Calculated properties

Task: estimate the r2SCAN+rVV10 result for high-temperature hexagonal BaAl2O4(0001) on top of M-LiTa3O8(010).
Answer: work of interfacial separation 1.88 J/m^2, minimum distance across the interface d_min 1.81 Å and dipole-induced potential shift at the interface -0.72 eV

Task: estimate the r2SCAN+rVV10 shifted to the HSE06 gap result for C4H10N12O8 (space group C2/c).
Answer: n_∞ 1.71, ε_inf 2.94, refractive index n (λ = 589 nm) 1.76, long-wavelength birefringence 0.148, birefringence at 589 nm 0.160 and ν_d 23

Task: estimate the r²SCAN result for Ir6MnNi2 (space group P-1).
Answer: maximum local spin magnetic moment μ_spin within a sphere 3.42 Bohr magnetons

Task: estimate the DFT-LDA result for TaSn2SSe5 (space group P3m1) (-2.25% biaxial strain in the (0001) plane, other dimensions held).
Answer: computed band-gap energy 0.00 eV

Task: estimate the HSE result for PtVO4 (space group I41md).
Answer: largest absolute integrated magnetization in any V atomic sphere 0.84 Bohr magnetons

Q: What does r2SCAN+U give for NaO14P4Ti2 (space group P1)?
A: The electron effective mass is 7.40 m0.

Task: estimate the r²SCAN result for CaLa2Rh4As3 (space group P-4m2).
Answer: mean Bader charge on calcium atoms 1.29 e, mean Bader charge on lanthanum atoms 1.55 e, mean Bader charge on rhodium atoms -0.65 e and mean Bader charge on arsenic atoms -0.60 e

Task: estimate the r²SCAN result for AuLaZn3 (space group I4mm).
Answer: optical reflectivity R at 450 nm 52 %, optical reflectivity R at 550 nm 59 %, optical reflectivity R at 633 nm 62 % and optical reflectivity R at 650 nm 65 %

Q: What does r2SCAN+SOC give for hole-type charge carriers in CF2Y2 (space group P-3m1) (remark: The undoped crystal's own electrons and holes change the coefficient by 10 μV/K or more up to 10¹⁸ per cm³ at 900 K, and the second set's often at heavier doping and lower temperature too. Those values hang on the gap, and on giving electrons and holes the same relaxation time. r2SCAN usually makes a gap too narrow. HSE06 gives these bands a gap of 1.94 eV)?
A: The Seebeck coefficient (1e+18 cm⁻³ doping, 600 K) is 826 μV K⁻¹, the Seebeck coefficient (1e+19 cm⁻³ doping, 600 K) is 628 μV K⁻¹, the Seebeck coefficient (1e+20 cm⁻³ doping, 600 K) is 430 μV K⁻¹ and the Seebeck coefficient (1e+21 cm⁻³ doping, 600 K) is 237 μV K⁻¹.

Q: What does r2SCAN+rVV10 give for FeIn2SeTe3 (space group P1)?
A: The average QTAIM atomic volume of Fe is 16.3 Å^3, the average QTAIM atomic volume of In is 23.5 Å^3, the average QTAIM atomic volume of Te is 41.5 Å^3 and the average QTAIM atomic volume of Se is 34.9 Å^3.

Q: What does r2SCAN+SOC give for CB electrons in O3PtSe (space group P21/m)?
A: The Seebeck coefficient (1e+18 cm⁻³ doping, 600 K) is -743 μV K⁻¹, the Seebeck coefficient (1e+19 cm⁻³ doping, 600 K) is -545 μV K⁻¹, the Seebeck coefficient (1e+20 cm⁻³ doping, 600 K) is -348 μV K⁻¹ and the Seebeck coefficient (1e+21 cm⁻³ doping, 600 K) is -165 μV K⁻¹.

Task: estimate the r2SCAN+U+rVV10 result for SrCdMn2Cl8 (space group P2/m).
Answer: average QTAIM atomic volume of Sr 18.1 Å^3, average QTAIM atomic volume of Cd 16.0 Å^3, average QTAIM atomic volume of Mn 11.7 Å^3 and average QTAIM atomic volume of Cl 30.1 Å^3

Q: What does r2SCAN with HSE06 band edges give for an oxygen-site vacancy (V_O) in AcO6TmW (space group P312) (remark: further charges may be stable)?
A: The 0–0 transition energy for hole capture starting from charge state +1 is 3.48 eV, the relaxation energy for hole capture in charge state +1 is 1.36 eV, the average phonon energy for hole capture in charge state +1 is 54 meV, the S (Huang–Rhys, lower bound) for h⁺ capture at q = +1 is 25.2, the classical barrier for nonradiative hole capture in charge state +1 is 0.82 eV and the emission maximum assuming radiative hole capture by a center of charge +1 is 2.12 eV.

Q: What does r2SCAN with HSE06 band edges give for a nitrogen-site vacancy (V_N) in N2SiSr (space group P21/c) (crystallographic site 4e, x/a = 0.29, y/b = 0.09, z/c = 0.92)?
A: The (+3/+2) defect level above the top of the valence band is 0.23 eV, the (+3/+2) defect level below the bottom of the conduction band is 3.85 eV, the (+2/+1) defect level above the top of the valence band is 0.55 eV, the (+2/+1) defect level below the bottom of the conduction band is 3.53 eV, the (+1/0) defect level above the top of the valence band is 3.09 eV and the (+1/0) defect level below the bottom of the conduction band is 0.99 eV.

Task: estimate the r2SCAN+SOC result for Al2As4Ba2Sr (space group C2/m) (remark: The undoped crystal's own electrons and holes change the coefficient by 10 μV/K or more up to 10¹⁸ per cm³ at 600 K and up to 10¹⁹ at 900 K, and the second set's often at heavier doping and lower temperature too. Those values, of which some even have their sign reversed, hang on the gap, and on giving electrons and holes the same relaxation time. r2SCAN usually makes a gap too narrow. HSE06 gives these bands a gap of 0.76 eV).
Answer: 300 K intrinsic carrier concentration 6.4e+14 cm^-3, 600 K intrinsic carrier concentration 3.3e+17 cm^-3 and 900 K intrinsic carrier concentration 3.6e+18 cm^-3

Q: What does r2SCAN with HSE06 band edges give for Al on Zr's site in Mg6ZrO8 (space group Fm-3m) (remark: further charges may be stable; The perfect crystal gains by a distortion that a defect or a carrier set off in another calculation, so it is probably unstable at 0 K, and these numbers are for the undistorted form; Its formation energy is below zero at every Fermi level, so either the crystal takes up this defect in bulk, or a competing phase that would limit it isn't listed)?
A: The luminescence band width at 300 K for capture of an electron by the defect with charge 0 is 0.81 eV.

Task: estimate the r²SCAN result for a (130)-oriented Hf2NbSn surface (space group Cmcm).
Answer: vacuum work function 3.95 eV

Q: What does r2SCAN, from the Fermi surface give for Sn5As6 (space group R-3m)?
A: The ⟨ω_p⟩ is 4.87 eV.

Task: estimate the HSE result for Ti-site Y at the interface of TiSi2(010) (C54 structure) with silicon (001) (sheet concentration of 1.35×10¹⁴ atoms/cm²) (remark: the contact is strongly strained; an idealized interface; the same calculation in r2SCAN failed its lab check).
Answer: energy change on moving the dopant from bulk C54-phase TiSi2 to the interface -1.96 eV

Task: estimate the HSE result for LaSb2O4I (space group P4/mmm) (remark: without LO-TO splitting).
Answer: highest-frequency Γ mode without LO–TO splitting 528 cm⁻¹

Task: estimate the r2SCAN+U+rVV10 result for Cl6CsCuV (space group C2).
Answer: Curie temperature (Tc) 13 K, mean-field ordering temperature 84 K, Curie–Weiss temperature -63 K and total magnon bandwidth W_mag 43 meV

Q: What does r²SCAN give for AlMg5Sc2 (space group Amm2)?
A: The ratio of absorption cross-section to particle volume for a small sphere suspended in water at wavelengths of 400 to 700 nm is 19 μm²/μm³ and the ratio of absorption cross-section to particle volume for a small sphere suspended in water at wavelengths of 700 to 1350 nm is 4.7 μm²/μm³.

Task: estimate the r2SCAN with HSE06 band edges result for O on N's site in InAlN2 (space group Pna21) (site 4a at 0.06 0.6 0.35, in equilibrium with the phases into which the crystal would decompose).
Answer: E_form at the VBM (q = +1) -1.72 eV and E_form at the VBM (q = 0) 1.02 eV

Task: estimate the r²SCAN result for YCuGa (space group P-6m2).
Answer: compression modulus 88 GPa